With MACE-MPA-0 (machine-learned potential), we obtain for the (1 0 0) NiSrGe2 surface in Cmmm, #65 (thickness t = 6.2 Å) an E_surf of 0.82 J/m2.

Calculations on InCu2Y3 in P4/mmm, #123 with r²SCAN yield a reflectivity (450 nm) of 47 %, a reflectivity (550 nm) of 45 %, a reflectivity (633 nm) of 47 % and a reflectivity (650 nm) of 47 %.

Calculations on Ag3Au6In in P21/m with r²SCAN yield a mean Bader atomic volume of silver of 15.9 Å³, a mean Bader atomic volume of gold of 19.2 Å³ and a mean Bader atomic volume of indium of 15.8 Å³.

Calculations on V4Rh4Pd5 in I4/m with r2SCAN+SOC yield an orbital moment per V atom (M ∥ c) of -0.003 μB and a vanadium orbital moment m_orb for S ∥ a of -0.003 μB.